First-principles data

1. Rh2O3(II)-type indium sesquioxide, interstitial Li atom, in the growth that favours it most: r2SCAN with HSE06 band edges formation energy with Fermi level in mid gap 0.01 eV
2. Li₄MnPd₅ (space group No. 123): GGA-PBEsol (remark: not the ground state; doubtful: two programs disagree under PBEsol) energy of formation -0.3 eV/atom